Simulation summary

MnP-type IrSi was studied in r²SCAN, where its unit cell volume equals 113.5 Å³ and its number of atoms in the cell equals 8.
O2Sn (space group Fd-3m, No. 227) was studied in LAK, where its unit cell volume (Z = 8) equals 701.1 Å³.
F6KTa (space group Fm-3m, No. 225) was studied in GGA-PBE, where its unit cell volume equals 786.6 Å³ and its number of atoms in the cell equals 32.
Sr4Bi2O (space group I4/mmm) was studied in LDA, where its unit cell volume equals 413.1 Å³ and its number of atoms in the cell equals 14.
Within GGA-PBE, BFe (space group Cmcm, No. 63) is found to have a unit cell volume of 64.01 Å³ and a number of atoms in the cell of 8.
antiperovskite CInTi3 was studied in r²SCAN, where its unit cell volume (5 atoms) equals 75.98 Å³.
Within r²SCAN, LaCoGe2 (space group R-3m) is found to have a unit cell volume (hexagonal axes, 12 atoms) of 231.7 Å³ and a volume per atom of 19.31 Å³.
1T-TaTe2 (space group P-3m1) was studied in vdW-DF2, where its unit cell volume (3 atoms) equals 95.09 Å³.